Calculated properties

Compound & Symmetry & System & Theory & Remark & Result \\
\hline
RuCoAg2Al6 & P3m1, trigonal & -1.2% biaxial strain in the (10-10) plane & PBEsol & - & density of states within about 0.2 eV of the Fermi energy 0.349 states/eV per atom; E_strain 3.561 meV/atom; mean in-plane normal stress in the tension-positive convention -3.045 GPa \\
Tl4NpO5 & I4/m, tetragonal & - & r2SCAN+rVV10 & - & atomic volume 18.8 Å³/atom \\
Mg2Si & Pnma & - & r2SCAN + SOC & The undoped crystal's own electrons and holes change the coefficient by 10 μV/K or more up to 10²¹ per cm³ at 300 K, up to 10²¹ at 600 K and up to 10²¹ at 900 K, and the second set's often at heavier doping and lower temperature too. Those values hang on the overlap, and on giving electrons and holes the same relaxation time. r2SCAN can close a real gap & undoped Seebeck coefficient at room temperature in the density-of-states scattering model -9 μV K⁻¹; undoped Seebeck coefficient at 600 K in the density-of-states scattering model -13 μV K⁻¹; undoped Seebeck coefficient at 900 K in the density-of-states scattering model -14 μV K⁻¹ \\
Cu3Ga & Imm2 & - & r2SCAN & - & Vzz(Ga) 2.76 ×10²¹ V/m²; asymmetry parameter of the electric field gradient at Ga 0.08; Ga quadrupolar coupling constant CQ (absolute value) 11.4 MHz; highest nuclear quadrupole resonance frequency of gallium 5.71 MHz \\
Mo2Ru & P-3m1, trigonal & - & PET-MAD-S 1.6 (machine-learned potential) & - & minimum optical phonon frequency ω_min at the Γ point (imaginary modes negative) 142.5 1/cm \\
AsSe2 & C2/m, monoclinic & - & HISS+SOC & - & computed bandgap energy 1.33 eV \\
C24H20I8N2 & P-1, triclinic & - & r2SCAN+rVV10 & - & distance to the convex hull 180 meV/atom; E_coh per atom 4.69 eV atom⁻¹; theoretical density 2.91 g/cm³; E_form (SOC) -0.004 eV atom⁻¹ \\
InGa3Al2P6 & P3m1 & - & GFN1-xTB (tight binding) & - & GH 34.72 GPa; Hill Young's modulus EH 89.52 GPa; elastic stiffness coefficient c11 118.8 GPa; elastic stiffness coefficient c12 51.03 GPa; elastic stiffness coefficient c13 37.19 GPa; elastic stiffness coefficient c33 148.6 GPa \\